First-principles data

W-Mn-Pd compound WMnPd4 (space group P4/mmm, tetragonal) by r2SCAN meta-GGA (remark: not the ground state) -> density 12.26 g/cm³, mean distance to the nearest neighbour 2.713 Å, lattice constant a 2.793 Å, lattice constant c 11.53 Å, mean distance from the Mn site to its 12 nearest neighbours 2.719 Å
amorphous As32Ge31Te37 by r2SCAN+rVV10 (remark: a learned potential made the glass) -> density 5.234 g/cm³, Young's modulus 26.169 GPa, mean coordination 2.943, mean bond length 2.582 Å, formation energy 0.077 eV/atom
Co21In2B6 (cobalt indium boride) (space group Fm-3m, cubic) by r2SCAN meta-GGA -> density 8.69 g/cm³, cohesive energy 4.90 eV/atom, states at Fermi level 0.83 per eV per atom
TaW3S8 (tantalum tungsten sulfide) (space group P-6m2, hexagonal) by r2SCAN+rVV10 -> density 7.408 g/cm³, mean distance to the nearest neighbour 2.423 Å, lattice constant a 3.213 Å, lattice constant c 24.80 Å, mean distance from the S site to its 3 nearest neighbours 2.423 Å
Li6Sr2PbO6 (space group R-3) by r2SCAN meta-GGA -> density 4.79 g/cm³, energy above competing phases 90 meV/atom, cohesive energy 4.25 eV/atom
Cu2CdSiTeS3 (space group Pmn21) by r2SCAN meta-GGA -> density 4.82 g/cm³, energy above competing phases 47 meV/atom, cohesive energy 3.59 eV/atom
RuIrSe4 (ruthenium iridium selenide) (space group P2/m, monoclinic) by r2SCAN+rVV10 -> density 8.98 g/cm³, energy above competing phases 76 meV/atom, cohesive energy 4.59 eV/atom, states at Fermi level 0.65 per eV per atom
Hf2Rh2SnTe (hafnium rhodium tin telluride) (space group P-4m2, tetragonal) by r2SCAN meta-GGA -> density 10.90 g/cm³, energy above competing phases -42 meV/atom, cohesive energy 5.81 eV/atom
SrNiF5 (strontium nickel fluoride) (space group C2/c, monoclinic) by r2SCAN+U -> density 3.77 g/cm³
Heusler Fe2TiAl by r2SCAN meta-GGA -> density 6.26 g/cm³, energy above competing phases 40 meV/atom, states at Fermi level 0.57 per eV per atom
Fe-langasite Ba3Fe3SbSi2O14 by r2SCAN+U -> density 4.88 g/cm³, energy above competing phases -16 meV/atom
NaAlSbH (space group P63mc) by HSE06 hybrid DFT -> density 3.200 g/cm³, mean distance to the nearest neighbour 2.140 Å, lattice constant a 4.299 Å, lattice constant c 11.20 Å, mean distance from the Sb site to its 3 nearest neighbours 2.661 Å
amorphous Sb33Te35Se32 (at.%) by r2SCAN+rVV10 (remark: a learned potential made the glass) -> density 5.58 g/cm³
Bi25VO40 (space group C2) by r2SCAN meta-GGA -> density 9.00 g/cm³, energy above competing phases 3 meV/atom, cohesive energy 4.02 eV/atom
amorphous As27Te73 (at.%) by a learned potential -> density 5.609 g/cm³, number density 29.792 atoms/nm³, mean coordination 2.554
YAgF4 (yttrium silver fluoride) (space group Cm, monoclinic) by r2SCAN meta-GGA -> density 5.89 g/cm³, energy above competing phases -5 meV/atom, cohesive energy 5.11 eV/atom
LiScBeP2 (space group P3m1) by r2SCAN meta-GGA -> density 2.66 g/cm³, energy above competing phases 94 meV/atom, cohesive energy 4.22 eV/atom
Co-Ni-Be compound CoNiBe2 (space group I4/mmm, tetragonal) by r2SCAN meta-GGA -> density 6.60 g/cm³, energy above competing phases -5 meV/atom, cohesive energy 4.60 eV/atom, states at Fermi level 0.33 per eV per atom
U-Al compound UAl3 (space group Pm-3m, cubic), spin polarization neglected by r2SCAN meta-GGA -> density 7.04 g/cm³, cohesive energy 4.14 eV/atom, states at Fermi level 1.774 per eV per atom [observed: UAl3 (Pm-3m): density 6.8 g/cm³ (theoretical density)]
Rb2(SH)I (space group P21/m, monoclinic) by r2SCAN+rVV10 -> density 3.18 g/cm³, energy above competing phases 13 meV/atom, cohesive energy 2.93 eV/atom
CdMnGeO4 (space group Imma) by r2SCAN+U+rVV10 -> density 5.99 g/cm³, energy above competing phases 23 meV/atom
amorphous Al38Nb30Mg18Hf14 oxide by r2SCAN+rVV10 (remark: a learned potential made the glass) -> density 4.69 g/cm³
In2GaAlAsSb3 (space group Cm, monoclinic) by r2SCAN meta-GGA -> density 5.255 g/cm³, mean distance to the nearest neighbour 2.614 Å, lattice constant a 14.55 Å, lattice constant b 4.414 Å, lattice constant c 7.655 Å, β of the conventional cell 99.74 °
Pb4S2SeTe (space group P3m1, trigonal) by DFT (PBEsol) -> density 6.472 g/cm³, mean distance to the nearest neighbour 2.894 Å, lattice constant a 5.137 Å, lattice constant c 12.35 Å, mean distance from the Pb site to its 4 nearest neighbours 2.951 Å